DFT results

crystal	symmetry	functional	result
Ca₂OSb₂Sr₂	I4/mmm	r2SCAN+rVV10	quadrupole coupling size (Ca) 4.16 MHz; highest NQR line (Ca) 0.891 MHz; field gradient Vzz (Sb) 0.35 ×10²¹ V/m²; field gradient's asymmetry (Sb) 0.00; quadrupole coupling size (Sb) 4.56 MHz; highest NQR line (Sb) 1.37 MHz
Ca2NbVO6	P21/c	r2SCAN+U	quadrupole coupling size (Nb) 35.0 MHz; highest NQR line (Nb) 5.65 MHz; field gradient Vzz (V) -8.59 ×10²¹ V/m²; field gradient's asymmetry (V) 0.16; quadrupole coupling size (V) 10.8 MHz; highest NQR line (V) 2.31 MHz
LaIrCuZn intermetallic	R3m	r2SCAN	quadrupole coupling size (Cu) 32.7 MHz; highest NQR line (Cu) 16.3 MHz; field gradient Vzz (Zn) 9.23 ×10²¹ V/m²; field gradient's asymmetry (Zn) 0.00; quadrupole coupling size (Zn) 27.2 MHz; highest NQR line (Zn) 8.17 MHz
CaNiSn₂ intermetallic	P2₁/m	r2SCAN	quadrupole coupling size (Ni) 8.21 MHz; highest NQR line (Ni) 4.23 MHz
Cu₂VSe₄ (copper vanadium selenide)	P-42m	r2SCAN+rVV10	quadrupole coupling size (V) 0.829 MHz; highest NQR line (V) 0.178 MHz; field gradient Vzz (Se) -10.7 ×10²¹ V/m²; field gradient's asymmetry (Se) 0.49
F₆Hg₃S₂V	C2/m	r2SCAN+U+rVV10	quadrupole coupling size (S) 12.3 MHz; highest NQR line (S) 6.19 MHz
CeMgInBr₆ (cerium magnesium indium bromide)	P-31c	r2SCAN+U	quadrupole coupling size (In) 12.5 MHz; highest NQR line (In) 2.09 MHz; field gradient Vzz (Br) -10.8 ×10²¹ V/m²; field gradient's asymmetry (Br) 0.51; quadrupole coupling size (Br) 80.4 MHz; highest NQR line (Br) 41.9 MHz
BaBe2(BO3)2	Fddd	r2SCAN	quadrupole coupling size (Be) 0.319 MHz; highest NQR line (Be) 0.169 MHz; field gradient Vzz (B) 2.80 ×10²¹ V/m²; field gradient's asymmetry (B) 0.15; quadrupole coupling size (B) 2.75 MHz; highest NQR line (B) 1.38 MHz
BaSn4Bi2	C2/m	r2SCAN+rVV10	quadrupole coupling size (Bi) 532 MHz; highest NQR line (Bi) 81.5 MHz
CeCo₂As₂ (cerium cobalt arsenide)	I4/mmm	r2SCAN	quadrupole coupling size (As) 107 MHz; highest NQR line (As) 53.3 MHz
BeK₂Po₂	Ibam	r2SCAN+rVV10	quadrupole coupling size (Be) 0.033 MHz; highest NQR line (Be) 0.018 MHz; field gradient Vzz (Po) -39.9 ×10²¹ V/m²; field gradient's asymmetry (Po) 0.13
ordered NaGaTe₀.₅Se₁.₅	C2	r2SCAN+rVV10	quadrupole coupling size (Ga) 14.2 MHz; highest NQR line (Ga) 7.13 MHz; field gradient Vzz (Te) -31.9 ×10²¹ V/m²; field gradient's asymmetry (Te) 0.95
CaCu₂Al₂ intermetallic	I4/mmm	r2SCAN	quadrupole coupling size (Cu) 3.80 MHz; highest NQR line (Cu) 1.90 MHz; field gradient Vzz (Al) -0.35 ×10²¹ V/m²; field gradient's asymmetry (Al) 0.00; quadrupole coupling size (Al) 1.24 MHz; highest NQR line (Al) 0.371 MHz
SrCaLa₂Ni intermetallic	P4/mmm	r2SCAN	quadrupole coupling size (Ca) 5.52 MHz; highest NQR line (Ca) 1.18 MHz; field gradient Vzz (La) 3.23 ×10²¹ V/m²; field gradient's asymmetry (La) 0.51; quadrupole coupling size (La) 16.1 MHz; highest NQR line (La) 3.36 MHz
ZrNiPtZn intermetallic	I-4m2	r2SCAN	quadrupole coupling size (Ni) 17.9 MHz; highest NQR line (Ni) 8.95 MHz; field gradient Vzz (Zn) 0.31 ×10²¹ V/m²; field gradient's asymmetry (Zn) 0.00; quadrupole coupling size (Zn) 0.903 MHz; highest NQR line (Zn) 0.271 MHz
SrCa₂Pd intermetallic	Pnma	r2SCAN	quadrupole coupling size (Ca) 1.82 MHz; highest NQR line (Ca) 0.376 MHz; field gradient Vzz (Pd) 6.02 ×10²¹ V/m²; field gradient's asymmetry (Pd) 0.35; quadrupole coupling size (Pd) 96.0 MHz; highest NQR line (Pd) 28.2 MHz
VMoIr₆ intermetallic	P-6m2	r2SCAN	quadrupole coupling size (Mo) 1.46 MHz; highest NQR line (Mo) 0.437 MHz
Sc10Sb3As3	P-62m	r2SCAN	quadrupole coupling size (As) 31.1 MHz; highest NQR line (As) 15.6 MHz
Ga₂VBr₈ (gallium vanadium bromide)	C2/m	r2SCAN+U+rVV10	quadrupole coupling size (V) 0.940 MHz; highest NQR line (V) 0.201 MHz
Ca₃Ge₂Li₄N₆	C2/m	r2SCAN	quadrupole coupling size (Ge) 51.9 MHz; highest NQR line (Ge) 8.08 MHz
CeAgTeS	R-3m	r2SCAN+rVV10	quadrupole coupling size (S) 1.32 MHz; highest NQR line (S) 0.662 MHz
La2Y3Mg2	Cmmm	r2SCAN	quadrupole coupling size (Mg) 1.16 MHz; highest NQR line (Mg) 0.342 MHz
Mg4AuIn2	I4/mmm	r2SCAN	quadrupole coupling size (In) 86.3 MHz; highest NQR line (In) 14.4 MHz
CoHO₅PZn	P-1	r2SCAN+U	quadrupole coupling size (H) 0.264 MHz; highest NQR line (H) 0.201 MHz; field gradient Vzz (P) 1.30 ×10²¹ V/m²; field gradient's asymmetry (P) 0.90
Na₃Cr₂MoO₆ (sodium chromium molybdenum oxide)	C2/m	r2SCAN+U	quadrupole coupling size (Mo) 1.41 MHz; highest NQR line (Mo) 0.423 MHz
Ba₂GeOZn	P2₁/m	r2SCAN+rVV10	quadrupole coupling size (Ge) 13.0 MHz; highest NQR line (Ge) 2.00 MHz; field gradient Vzz (O) 2.67 ×10²¹ V/m²; field gradient's asymmetry (O) 0.41; quadrupole coupling size (O) 1.65 MHz; highest NQR line (O) 0.481 MHz
LiPbLaCl₆ (lithium lead lanthanum chloride)	P-31c	r2SCAN+rVV10	quadrupole coupling size (Cl) 11.1 MHz; highest NQR line (Cl) 5.96 MHz
VNi₂Al₃ intermetallic	P4/mmm	r2SCAN	quadrupole coupling size (Ni) 6.06 MHz; highest NQR line (Ni) 3.03 MHz
C₄₀H₂₄F₄N₂O₈Ru₂	P-1	r2SCAN+rVV10	quadrupole coupling size (Ru) 44.1 MHz; highest NQR line (Ru) 13.1 MHz
Y5Pd2Al	I4/mcm	r2SCAN	quadrupole coupling size (Al) 1.63 MHz; highest NQR line (Al) 0.489 MHz
NbPd₂Pt₉ intermetallic	P4/mmm	r2SCAN	quadrupole coupling size (Pd) 26.6 MHz; highest NQR line (Pd) 7.97 MHz
Cs2Cu2AuBr6	C2/m	r2SCAN+rVV10	quadrupole coupling size (Cu) 33.3 MHz; highest NQR line (Cu) 17.5 MHz